FeB-type TiSi, (010) biaxial strain, ε = +3%
functional: GGA-PBEsol
distance from Ti to its farthest first-shell neighbor: 2.828 Å
relative change in the (010) interplanar spacing: -2.141 %